Simulation summary

Ag3In2Ga2 (space group C2/m, No. 12) by DFT (r2SCAN) → unscreened plasma energy of free electrons 6.22 eV, least unscreened plasma energy over polarisations 5.61 eV, lowest plasmon 11.30 eV, plasmonic quality −ε1/ε2 at 633 nm 0.73, sunlight absorbed by an opaque piece 25 %, daylight through a 10 nm film 14 %
LaScHfIr2 (space group I-4m2, No. 119) by DFT (r2SCAN) → unscreened plasma energy of free electrons 2.79 eV, least unscreened plasma energy over polarisations 2.47 eV, lowest plasmon 12.25 eV, sunlight absorbed by an opaque piece 45 %, daylight through a 10 nm film 25 %, width of hyperbolic range 0.00 eV
Zr6IrP2 (space group P-62m, No. 189) by DFT (r2SCAN) → unscreened plasma energy of free electrons 3.22 eV, least unscreened plasma energy over polarisations 2.56 eV, lowest plasmon 17.91 eV, plasmonic quality −ε1/ε2 at 633 nm 0.10, sunlight absorbed by an opaque piece 41 %, daylight through a 10 nm film 20 %
PdRhTe (space group P2_1/m, No. 11) by DFT (r2SCAN) → unscreened plasma energy of free electrons 4.14 eV, least unscreened plasma energy over polarisations 3.09 eV, lowest plasmon 19.93 eV, plasmonic quality −ε1/ε2 at 633 nm 0.02, sunlight absorbed by an opaque piece 44 %, daylight through a 10 nm film 25 %
Y2PdPt3Ge4 (space group P-4m2, No. 115) by DFT (r2SCAN) → unscreened plasma energy of free electrons 4.71 eV, least unscreened plasma energy over polarisations 3.32 eV, lowest plasmon 15.77 eV, plasmonic quality −ε1/ε2 at 633 nm 0.36, sunlight absorbed by an opaque piece 42 %, daylight through a 10 nm film 40 %
Y6ZnTe3S2 (space group C2/m, No. 12) by r2SCAN+rVV10 → unscreened plasma energy of free electrons 3.01 eV, least unscreened plasma energy over polarisations 2.25 eV, lowest plasmon 16.22 eV, sunlight absorbed by an opaque piece 58 %, daylight through a 10 nm film 52 %, width of hyperbolic range 0.00 eV
Li4RhH6 (space group R-3c) by DFT (r2SCAN) → unscreened plasma energy of free electrons 3.35 eV, lowest plasmon 2.25 eV, width of clear window above plasmon 0.86 eV, plasmonic quality −ε1/ε2 at 633 nm 3.4, sunlight absorbed by an opaque piece 50 %, daylight through a 10 nm film 94 %
Ti2Mo2C3 (space group C2/m, No. 12) by DFT (r2SCAN) → unscreened plasma energy of free electrons 4.04 eV, least unscreened plasma energy over polarisations 3.15 eV, lowest plasmon 23.83 eV, sunlight absorbed by an opaque piece 46 %, daylight through a 10 nm film 21 %, width of hyperbolic range 0.00 eV
CaLaCu (space group I4mm, No. 107) by r2SCAN+rVV10 → unscreened plasma energy of free electrons 3.36 eV, least unscreened plasma energy over polarisations 2.99 eV, lowest plasmon 10.64 eV, plasmonic quality −ε1/ε2 at 633 nm 0.54, sunlight absorbed by an opaque piece 39 %, daylight through a 10 nm film 35 %
SrCu2ZnAl (space group Imm2, No. 44) by DFT (r2SCAN) → unscreened plasma energy of free electrons 5.79 eV, least unscreened plasma energy over polarisations 4.49 eV, lowest plasmon 11.68 eV, plasmonic quality −ε1/ε2 at 633 nm 1.2, sunlight absorbed by an opaque piece 27 %, daylight through a 10 nm film 33 %
ScNiRuSi2 (space group I-4m2) by DFT (r2SCAN) → unscreened plasma energy of free electrons 4.21 eV, least unscreened plasma energy over polarisations 3.69 eV, lowest plasmon 18.87 eV, plasmonic quality −ε1/ε2 at 633 nm 0.32, sunlight absorbed by an opaque piece 43 %, daylight through a 10 nm film 33 %
VNiPt2 (space group I4/mmm, No. 139) by DFT (r2SCAN) → unscreened plasma energy of free electrons 4.03 eV, sunlight absorbed by an opaque piece 34 %, daylight through a 10 nm film 9 %, mean interband ε2 from 800 to 2500 nm 55
HoCoGe2 (space group Cmcm, No. 63) by DFT (r2SCAN) → unscreened plasma energy of free electrons 4.73 eV, least unscreened plasma energy over polarisations 2.77 eV, lowest plasmon 16.84 eV, sunlight absorbed by an opaque piece 47 %, daylight through a 10 nm film 37 %, width of hyperbolic range 0.00 eV
Zr2Au3Ga (space group Fmmm, No. 69) by DFT (r2SCAN) → unscreened plasma energy of free electrons 5.02 eV, least unscreened plasma energy over polarisations 3.13 eV, lowest plasmon 13.16 eV, plasmonic quality −ε1/ε2 at 633 nm 0.15, sunlight absorbed by an opaque piece 40 %, daylight through a 10 nm film 22 %
Rh2IrTe6 (space group C2/m, No. 12) by DFT (r2SCAN) → unscreened plasma energy of free electrons 2.05 eV, least unscreened plasma energy over polarisations 1.08 eV, lowest plasmon 18.93 eV, sunlight absorbed by an opaque piece 49 %, daylight through a 10 nm film 18 %, width of hyperbolic range 0.05 eV
SrLa8Co4 (space group I4/m, No. 87) by DFT (r2SCAN) → unscreened plasma energy of free electrons 2.22 eV, least unscreened plasma energy over polarisations 1.91 eV, lowest plasmon 9.54 eV, plasmonic quality −ε1/ε2 at 633 nm 0.18, sunlight absorbed by an opaque piece 40 %, daylight through a 10 nm film 24 %
Pd5Pt2Cu (space group Immm, No. 71) by DFT (r2SCAN) → unscreened plasma energy of free electrons 6.36 eV, least unscreened plasma energy over polarisations 6.15 eV, plasmonic quality −ε1/ε2 at 633 nm 1.1, sunlight absorbed by an opaque piece 21 %, daylight through a 10 nm film 23 %, width of hyperbolic range 0.00 eV
In3Ga3Sn (space group R-3, No. 148) by DFT (r2SCAN) → unscreened plasma energy of free electrons 6.30 eV, least unscreened plasma energy over polarisations 5.49 eV, lowest plasmon 12.27 eV, plasmonic quality −ε1/ε2 at 633 nm 1.7, sunlight absorbed by an opaque piece 14 %, daylight through a 10 nm film 11 %
HfTiZn2 (space group Fm-3m, No. 225) by DFT (r2SCAN) → unscreened plasma energy of free electrons 1.93 eV, lowest plasmon 15.72 eV, sunlight absorbed by an opaque piece 45 %, daylight through a 10 nm film 23 %, mean interband ε2 from 800 to 2500 nm 33
tantalum phosphide (space group P-6m2, No. 187) by DFT (r2SCAN) → unscreened plasma energy of free electrons 2.16 eV, least unscreened plasma energy over polarisations 1.94 eV, lowest plasmon 21.58 eV, sunlight absorbed by an opaque piece 52 %, daylight through a 10 nm film 21 %, width of hyperbolic range 0.00 eV
La4Bi2N2S (space group C2/m, No. 12) by r2SCAN+rVV10 → unscreened plasma energy of free electrons 2.05 eV, least unscreened plasma energy over polarisations 0.58 eV, lowest plasmon 12.46 eV, sunlight absorbed by an opaque piece 69 %, daylight through a 10 nm film 48 %, width of hyperbolic range 0.32 eV
Pd6Au5In (space group Cmmm, No. 65) by DFT (r2SCAN) → unscreened plasma energy of free electrons 5.84 eV, least unscreened plasma energy over polarisations 5.64 eV, plasmonic quality −ε1/ε2 at 633 nm 0.44, sunlight absorbed by an opaque piece 35 %, daylight through a 10 nm film 27 %, width of hyperbolic range 0.00 eV
Zr2VN2 (space group C2/m, No. 12) by DFT (r2SCAN) → unscreened plasma energy of free electrons 3.48 eV, least unscreened plasma energy over polarisations 2.25 eV, lowest plasmon 15.54 eV, sunlight absorbed by an opaque piece 45 %, daylight through a 10 nm film 24 %, width of hyperbolic range 0.00 eV
Au4GaAl (space group P4/mmm, No. 123) by DFT (r2SCAN) → unscreened plasma energy of free electrons 7.19 eV, least unscreened plasma energy over polarisations 6.10 eV, plasmonic quality −ε1/ε2 at 633 nm 0.62, sunlight absorbed by an opaque piece 26 %, daylight through a 10 nm film 24 %, width of hyperbolic range 0.00 eV
LaRhAu2 (space group C2/c, No. 15) by DFT (r2SCAN) → unscreened plasma energy of free electrons 3.14 eV, least unscreened plasma energy over polarisations 2.73 eV, lowest plasmon 11.43 eV, sunlight absorbed by an opaque piece 47 %, daylight through a 10 nm film 26 %, width of hyperbolic range 0.00 eV
CuAgGa (space group C2/m, No. 12) by DFT (r2SCAN) → unscreened plasma energy of free electrons 7.26 eV, least unscreened plasma energy over polarisations 6.57 eV, lowest plasmon 12.26 eV, plasmonic quality −ε1/ε2 at 633 nm 0.93, sunlight absorbed by an opaque piece 25 %, daylight through a 10 nm film 26 %
rhenium hexachloride (space group R-3, No. 148) by r2SCAN+rVV10 → unscreened plasma energy of free electrons 1.24 eV, least unscreened plasma energy over polarisations 1.17 eV, lowest plasmon 0.71 eV, width of clear window above plasmon 0.43 eV, sunlight absorbed by an opaque piece 69 %, daylight through a 10 nm film 42 %
BaAg4Sb2 (space group P4_2/mnm, No. 136) by DFT (r2SCAN) → unscreened plasma energy of free electrons 2.80 eV, least unscreened plasma energy over polarisations 2.36 eV, lowest plasmon 11.23 eV, sunlight absorbed by an opaque piece 52 %, daylight through a 10 nm film 24 %, width of hyperbolic range 0.00 eV
V6FeIn (space group Pm-3, No. 200) by DFT (r2SCAN) → unscreened plasma energy of free electrons 2.78 eV, lowest plasmon 19.49 eV, plasmonic quality −ε1/ε2 at 633 nm 0.31, sunlight absorbed by an opaque piece 34 %, daylight through a 10 nm film 17 %, mean interband ε2 from 800 to 2500 nm 67
Ta3Rh7 (space group C2/m, No. 12) by DFT (r2SCAN) → unscreened plasma energy of free electrons 3.80 eV, least unscreened plasma energy over polarisations 2.96 eV, lowest plasmon 10.20 eV, sunlight absorbed by an opaque piece 40 %, daylight through a 10 nm film 12 %, width of hyperbolic range 0.00 eV
Sc2Pd2Sn (space group R-3m, No. 166) by DFT (r2SCAN) → unscreened plasma energy of free electrons 1.61 eV, least unscreened plasma energy over polarisations 1.01 eV, lowest plasmon 13.13 eV, sunlight absorbed by an opaque piece 48 %, daylight through a 10 nm film 25 %, width of hyperbolic range 0.00 eV
Ta2Pt9Al (space group P4/mmm) by DFT (r2SCAN) → unscreened plasma energy of free electrons 2.39 eV, least unscreened plasma energy over polarisations 1.77 eV, sunlight absorbed by an opaque piece 44 %, daylight through a 10 nm film 13 %, width of hyperbolic range 0.00 eV, mean interband ε2 from 800 to 2500 nm 29